Ca2SrHf2O7 in I4/mmm
functional: BEEF-vdW
volume of the conventional unit cell: 346.4 Å³
number of formula units Z: 2

LaIrSbO6 in P-31c
functional: r2SCAN
cell volume: 251.6 Å³
number of formula units Z: 2

GaIrV2O8 in C2/m
functional: r2SCAN+U
unit cell volume: 284.4 Å³
number of atoms in the cell: 24

Cu7Au5 in C2/m
functional: r2SCAN
cell volume V (Z = 2): 338.9 Å³
volume per atom: 14.12 Å³

potassium aluminum hydride in Ama2
functional: r2SCAN
unit cell volume: 366.0 Å³
number of atoms in the cell: 24
volume per atom: 15.25 Å³

In2Ga3Sb3As2 in R3m
functional: rev-vdW-DF2
cell volume V (hexagonal axes): 902.7 Å³
number of formula units Z: 3

MgCdZnTe3 (magnesium cadmium zinc telluride) in R3m
functional: r2SCAN+rVV10
conventional cell volume (hexagonal axes, Z = 3): 576.0 Å³
volume per atom: 32.00 Å³

Al3AsSeS2 in Cm
functional: rev-vdW-DF2
volume of the unit cell (14 atoms): 291.7 Å³
volume per atom: 20.83 Å³

orthorhombic platinum silicide
functional: PBEsol
cell volume V (Z = 4): 119.1 Å³

Ti2Co6B (titanium cobalt boride) in Fm-3m
functional: r2SCAN
unit cell volume (36 atoms): 388.4 Å³
volume per atom: 10.79 Å³

Rb2ScAgBr6 (rubidium scandium silver bromide) in I4/mmm
functional: PET-OMat-S+D3(BJ) (machine-learned potential)
unit cell volume: 643.7 Å³
number of atoms in the cell: 20

Ta2O3Cl4 in C2/m
functional: r2SCAN+rVV10
volume of the conventional unit cell (Z = 4): 754.2 Å³

Al2PAs in Pmn21
functional: r2SCAN
unit-cell volume (8 atoms): 173.1 Å³
volume per atom: 21.64 Å³

CsS2 in I4/mmm
functional: PBE
conventional cell volume: 223.6 Å³
number of atoms in the cell: 6

Cu2PbGe3As6 in P1
functional: r2SCAN
volume of the conventional unit cell: 279.0 Å³
number of formula units Z: 1
volume per atom: 23.25 Å³

Pt-Ag compound Pt7Ag in Fm-3m
functional: r2SCAN
cell volume (Z = 4): 493.7 Å³

NbWO5 (niobium tungsten oxide) in I4mm
functional: PBE
unit cell volume: 261.7 Å³
number of atoms in the cell: 14

ZnAlON in Pmc21
functional: r2SCAN
conventional cell volume (8 atoms): 88.16 Å³

Sr2NbRuO6 (strontium niobium ruthenium oxide) in P4/mcc
functional: PBEsol
cell volume V (20 atoms): 248.0 Å³

YLuO3 (yttrium lutetium oxide) in P3m1
functional: PBEsol
conventional cell volume: 63.56 Å³
number of atoms in the cell: 5

InCu3S2 (indium copper sulfide) in C2/m
functional: LDA
conventional cell volume: 393.7 Å³
number of formula units Z: 4
volume per atom: 16.40 Å³

Cr2SnTe5 (chromium tin telluride) in P21/m
functional: HSE06+D3
unit-cell volume (16 atoms): 432.5 Å³

Hf2SnS6 (hafnium tin sulfide) in P-3m1
functional: r2SCAN+D3(BJ)
cell volume V: 203.1 Å³
number of atoms in the cell: 9

Ag2TeSeS in Cm
functional: SG4
unit cell volume: 482.2 Å³
number of atoms in the cell: 20

RbLiNb2O6 (rubidium lithium niobium oxide) in R32
functional: SevenNet-0 (machine-learned potential)
unit-cell volume (hexagonal axes): 388.6 Å³
number of formula units Z: 3

ZnPbSSe in P3m1
functional: LDA
unit cell volume: 109.5 Å³
number of atoms in the cell: 4

Sn2SSe in Amm2
functional: rev-vdW-DF2
conventional cell volume: 203.8 Å³
number of atoms in the cell: 8
volume per atom: 25.48 Å³

Ce-Ru-Sn compound Ce2Ru2Sn in Cmmm
functional: r2SCAN
unit cell volume (Z = 2): 220.1 Å³

PTO in R3m
functional: LDA
unit-cell volume (hexagonal axes): 179.3 Å³
number of atoms in the cell: 15
volume per atom: 11.95 Å³

L11 PtCu
functional: r2SCAN
unit-cell volume (hexagonal axes, 6 atoms): 81.68 Å³

Mn-Pt-Ni compound Mn5Pt3Ni4 in Pm
functional: PBEsol
remark: not the ground state
unit cell volume (12 atoms): 150.4 Å³
volume per atom: 12.54 Å³

Mn-Cu-Ni-Al compound MnCuNi2Al4 in P4/mmm
functional: PBEsol
unit cell volume: 98.24 Å³
number of formula units Z: 1
volume per atom: 12.28 Å³